Calculated properties

[PBEsol] monoclinic SnGe2Si2 (Cm, no. 8): unit cell volume = 473.3 Å³, number of formula units Z = 4
[SevenNet-l3i5 (machine-learned potential)] monoclinic Mg6Te5Se (C2/m, no. 12): unit cell volume (Z = 2) = 616.3 Å³
[r2SCAN+SOC] hexagonal Ba2Ge3Si (P-6m2, no. 187): unit cell volume = 165.9 Å³, number of formula units Z = 1
[PET-OMat-S+D3(BJ) (machine-learned potential)] epsilon-InSe: unit cell volume (8 atoms) = 234.3 Å³, volume per atom = 29.29 Å³
[r²SCAN] triclinic Ga24RuB7N32 (P1, no. 1): unit cell volume = 657.3 Å³, number of atoms in the cell = 64
[rev-vdW-DF2] monoclinic PbSnO2 (P2_1/m, no. 11): unit cell volume (Z = 2) = 154.0 Å³
[PET-OMAD-S (machine-learned potential)] tetragonal CaMgInZn3 (I4/mmm, no. 139): unit cell volume (Z = 4) = 474.1 Å³
[HSE06] rhombohedral Mg2Zn3Se3Te2 (R3m, no. 160): unit cell volume (hexagonal axes) = 807.9 Å³, number of formula units Z = 3
[HSE06] ReMoPSb3 (Cm): unit cell volume (12 atoms) = 227.4 Å³, volume per atom = 18.95 Å³
[LDA] monoclinic Pd4Au (C2/m, no. 12): unit cell volume = 147.4 Å³, number of atoms in the cell = 10
[r²SCAN] BaSr(O2)2 (P4/mmm): unit cell volume (6 atoms) = 92.28 Å³
[PBEsol] ZrNi2Cu3 (P6/mmm): unit cell volume = 77.45 Å³, number of atoms in the cell = 6
[r2SCAN+U] Pb2Mn(HF2)F8 (P-1): unit cell volume (14 atoms) = 173.6 Å³
[r²SCAN] YCu (I41/amd): unit cell volume (Z = 8) = 346.9 Å³
[r2SCAN+rVV10] NaLiEu2F6 (R-3): unit cell volume (hexagonal axes, 30 atoms) = 378.6 Å³
[HSEsol] PdTe (R3m): unit cell volume (hexagonal axes) = 389.7 Å³, number of atoms in the cell = 18